Simulation summary

Task: estimate the r²SCAN result for Zn<sub>3</sub>SSe<sub>2</sub> (space group Cmc2<sub>1</sub>).
Answer: unit-cell volume (Z = 4) 519.2 Å³